Simulation summary

We ran r²SCAN on CrAl8 (P-31m, No. 162) and found that its magnetic moment per atom is 0.00 Bohr magnetons per atom.
When Sr2As2O3Se2 (Fdd2, No. 43) is calculated with r²SCAN, the magnetic moment per atom is 0.00 Bohr magnetons per atom.
We ran GGA-PBE on LaAuZnAsP (P3m1, No. 156) and found that its magnetic moment per atom is 0.00 Bohr magnetons per atom.
When RbCr2F6 (C2) is calculated with r²SCAN (remark: the magnetic order is undecided), the magnetic moment per atom is 0.00 Bohr magnetons per atom.